Calculated properties

## rock salt VC (#225)
r²SCAN results
stiffness coefficient c11: 669 GPa
stiffness coefficient c12: 150 GPa
stiffness coefficient c44: 210 GPa

## Ba4CoRe2O12 (#166)
r2SCAN+U shifted to the HSE06 gap results
long-wavelength limit of the optical refractive index n∞: 2.32
high-frequency dielectric constant: 5.40
index of refraction n for 589 nm light: 2.48
double refraction at long wavelengths: 0.032
589 nm birefringence: 0.033
optical absorption edge at 1 μm⁻¹ (direct transitions only): 2.85 eV

## InGaS2Se (Cmc21)
SevenNet-0+D3(BJ) (machine-learned potential) results
remark: without LO-TO splitting
highest optical phonon frequency at Γ: 343 cm-1

## BaPbF6 (#166)
HSE results
calculated minimum direct band gap: 5.32 eV
calculated SOC-corrected band gap: 5.35 eV
calculated Eg^dir (with SOC): 5.35 eV